DFT results

Q: What does strained cells' stresses (r2SCAN) give for beta-Zr2N2S?
A: The longitudinal modulus, as AMSET was given it is 274 GPa.

Task: estimate the strained cells' stresses (r2SCAN+rVV10) result for Ge2Te3 (P1).
Answer: longitudinal modulus, as AMSET was given it 23 GPa

Task: estimate the strained cells' stresses (r2SCAN) result for lithium thallium lead oxide (LiTlPbO4) (Imma).
Answer: longitudinal modulus, as AMSET was given it 132 GPa

Task: estimate the strained cells' stresses (r2SCAN+rVV10) result for zinc gold gallium telluride (Zn2AuGaTe4) (I-42m) (temperature: 600, bands: hse06, carriers: holes, doping: 19).
Answer: longitudinal modulus, as AMSET was given it 86 GPa